orthorhombic Rb2K2O(O2) [Cmmm], start: HSE06; G0W0@HSE06; lowest direct HSE06+G0W0 bandgap 3.47 eV; smallest vertical gap relative to the band gap E_g, both from HSE06-based G₀W₀ 0.13 eV